crystal, symmetry, functional, remark, result
CuNiZr₄, Cmmm, MACE-MPA-0 (machine-learned potential), -, shear modulus (Hill average) 41.69 GPa; Young's modulus (Hill average) 111.7 GPa; Poisson's ratio (Hill average) 0.339; longitudinal speed of sound in a polycrystal 4.932 km/s; transverse speed of sound in a polycrystal 2.433 km/s; elastic Debye temperature 304.0 K
NiTi₃Zn₂, P4mm, r²SCAN, -, volume 15 Å³ per atom
O₇Sn₂Sr₃, Cmcm, N12, doubtful: it includes the strain energy of another functional's geometry, formation energy -2.3 eV per atom
B₃CoMn, Cmcm, r²SCAN, -, formation energy -0.1 eV per atom
amorphous Fe35Ni31Co23Hf11, -, r²SCAN, a learned potential made the glass, density 9.562 g/cm³; mean coordination 12.5; mean bond length 2.600 Å; formation energy -0.0444 eV/atom
AlCaFO₄Si, C2/c, r²SCAN, -, field gradient Vzz (Ca) 5.39 ×10²¹ V/m²; field gradient's asymmetry (Ca) 0.08; quadrupole coupling size (Ca) 5.32 MHz; highest NQR line (Ca) 1.14 MHz; field gradient Vzz (Al) 2.26 ×10²¹ V/m²; field gradient's asymmetry (Al) 0.45
MgNY₃, Pmmm, r²SCAN, "metallic, and in good metals electrons carry most of the heat", electronic thermal conductivity by Wiedemann Franz at 300 K (PBEsol) 19 W/(m K); bulk over shear modulus 1.58; longitudinal sound speed 5.13 km/s; transverse sound speed 3.01 km/s; mean sound speed 3.33 km/s; Debye temperature 346 K; minimum lattice thermal conductivity 0.75 W/(m K)
Ca₆Nb₁₆O₃₂RbTl, P2, r²SCAN, with most of the surface rearranged, mean surface energy of the equilibrium shape 0.60 J/m²; share of the equilibrium shape on its main form of face 74 %; flatness of the equilibrium shape 5.43; elongation of the equilibrium shape 1.03; sphericity of the equilibrium shape 0.58; formation energy of a 5 nm particle -2.689 eV per atom